Formula & Space group & Method & Remark & Total magnetic moment per formula unit [μB] \\
\hline
tetragonal Sn₂MnSr & I4/mmm & GGA-PBE & not the ground state & 3.33 \\
trigonal Cu₂LiI₃ & P3m1 & r2SCAN+rVV10 & - & 0.00 \\
Li2NiGeO4 & P2/c & r²SCAN & - & 0.00 \\
cubic ZnY₄Te₃ & Pm3̄m & r2SCAN+rVV10 & - & 0.00 \\
Zn11Fe6Sn6O32 & R32 & r2SCAN+U & - & 0.00 \\
orthorhombic V₄KO₁₀ & Cmcm & RPBE & it relaxed far from the starting structure; in its own antiferromagnetic order & 0.00 \\
tetragonal SnCo₂Fe₂Mn₂Si & P4̄m2 & HSE03 & another spin order may be lower & 15.78 \\
Cu3Al7O12 & P-31m & r²SCAN & - & 0.00 \\
rhombohedral nickel stannate & R3c & mBJ & - & 0.00 \\
tetragonal Mn₂SrP₂ & I4/mmm & r²SCAN & - & 0.00 \\
orthorhombic Zr₂MgS₄ & Cmmm & r²SCAN & - & 0.00 \\
rhombohedral bismuth magnesium titanate & R3 & r²SCAN & - & 0.00 \\